{"formula": "BaCe₂FeS₅", "sg": "No. 140", "xc": "r²SCAN", "splitting between the top valence band and the next same-spin band [eV]": 0.00, "magnitude of the VBM offset between spin channels [eV]": 0.11}
{"formula": "FeVSbO6", "sg": "P42nm", "xc": "r2SCAN+U", "splitting between the top valence band and the next same-spin band [eV]": 0.00}
{"formula": "weberite-type Ag₂CrF₇Mg", "xc": "r2SCAN+U", "splitting between the top valence band and the next same-spin band [eV]": 0.00}
{"formula": "KCr(SeO4)2", "sg": "C2/m", "xc": "r²SCAN", "splitting between the top valence band and the next same-spin band [eV]": 0.09}
{"formula": "F₅Se₂V", "sg": "No. 2", "xc": "r2SCAN+U+rVV10", "splitting between the top valence band and the next same-spin band [eV]": 0.15}
{"formula": "MgMn₂S₄", "sg": "No. 141", "xc": "r²SCAN", "splitting between the top valence band and the next same-spin band [eV]": 0.32}
{"formula": "MgO₁₂Pu₃Rb₂", "sg": "No. 166", "xc": "r²SCAN", "splitting between the top valence band and the next same-spin band [eV]": 0.50}
{"formula": "AlBa₂Cu₂F₁₂", "sg": "No. 2", "xc": "r²SCAN", "splitting between the top valence band and the next same-spin band [eV]": 1.17}